Computed values

At the r²SCAN level, Y2Ga4Al3 (Cmce) shows a ρλ figure of merit along the worst transport axis of 28.0 ×10⁻¹⁶ Ω m².
According to r²SCAN, ScCu4Ag (F-43m) has a bare Drude plasma energy of 4.22 eV, a lowest plasmon frequency of 9.75 eV, a Q_LSP (−ε′/ε″) at 633 nm of 0.38, a fraction of incident sunlight absorbed by an opaque specimen of 36 %, a fraction of daylight transmitted by a 10-nm-thick film of 28 % and an avg. Im ε_inter for λ from 800 to 2500 nm of 34.
At the r²SCAN level, the (10-10) Hf4SiN3 surface (P6_3/mmc) shows a surface formation energy of 1.86 J/m2.
At the r²SCAN+rVV10 with HSE06 band edges level, a LiF(100)/ThO2(111) heterostructure shows a band offset VBM(LiF) − VBM(ThO2) of -2.99 eV and a band offset CBM(LiF) − CBM(ThO2) of 2.83 eV.